Computed values

Ta6Nb5 [C2/m], (100) surface, 11.7 Å film | HISS (remark: doubtful: it includes the strain energy of another functional's geometry) | surface energy per unit area: 2.80 J m⁻²